At the AMSET (r2SCAN's bands fitted to HSE06's, with spin-orbit coupling) level, the lithium magnesium hydride Li2MgH4 (space group #227) (temperature: 600, bands: hse06, carriers: holes, doping: 21) shows a share of polar phonons in the pure crystal's scattering of holes at 600 K of 56 %, a rate at which polar phonons scatter holes in the pure crystal at 600 K of 103.4 per ps and a Seebeck coefficient with 10²¹ holes per cm³ at 600 K by AMSET of 203 μV/K.